{"formula": "zinc-blende GaAs", "sg": "F-43m, cubic", "case": "C_As-C_As pair", "xc": "r2SCAN", "lowest energy found relative to the nearest-neighbour configuration for defects 5.67 Å apart in charge state -2 [eV]": -0.23}
{"formula": "diamond cubic Si", "sg": "Fd-3m", "case": "As on Si's site next to As on Si's site", "xc": "r2SCAN", "lowest energy found relative to the nearest-neighbour configuration for defects 3.85 Å apart in charge state +2 [eV]": -0.39, "lowest energy found relative to the nearest-neighbour configuration for defects 4.52 Å apart in charge state +2 [eV]": -0.44, "lowest energy found relative to the nearest-neighbour configuration for defects 5.45 Å apart in charge state +2 [eV]": -0.48}
{"formula": "monoclinic ZrO2", "sg": "P21/c, monoclinic", "case": "V_O-Ge_Zr pair", "xc": "r2SCAN", "lowest energy found relative to the nearest-neighbour configuration for defects 4.91 Å apart in charge state +2 [eV]": 0.65, "lowest energy found relative to the nearest-neighbour configuration for defects 5.02 Å apart in charge state +2 [eV]": 0.73}
{"formula": "ZnTe", "sg": "F-43m", "case": "Cl on Te's site next to P on Te's site", "xc": "r2SCAN", "lowest energy found relative to the nearest-neighbour configuration for defects 6.11 Å apart in charge state 0 [eV]": 0.14}
{"formula": "wurtzite AlN", "sg": "P63mc", "case": "Li on Al's site next to Mg on Al's site", "xc": "r2SCAN", "lowest energy found relative to the nearest-neighbour configuration for defects 4.37 Å apart in charge state -3 [eV]": -0.47}
{"formula": "zinc-blende InP", "sg": "F-43m, cubic", "case": "Sn_In-Be_In pair", "xc": "r2SCAN", "lowest energy found relative to the nearest-neighbour configuration for defects 5.91 Å apart in charge state 0 [eV]": 0.06}